Calculated properties

[r2SCAN+U] Mg30MnFeO32 in Pmmm, T = 600 K: median free path (heat carriers) = 74 nm, median speed (heat carriers) = 6.1 km/s, median lifetime (heat carriers) = 13 ps
[r²SCAN] Ti3NS3 in P21/m: mean Bader basin volume (Ti) = 8.9 Å³, mean Bader basin volume (N) = 12.4 Å³, mean Bader basin volume (S) = 22.1 Å³
[HSEsol] In2PSb in P-4m2, P = 3 GPa: density of states within about 0.2 eV of the Fermi level = 0.333 states/eV per atom, mean Fermi velocity = 11.39 10⁵ m/s
[GGA-PBEsol] Mo2Pt3Ni in P-6m2: lowest optical phonon at the zone centre (negative if imaginary) = 56.13 cm⁻¹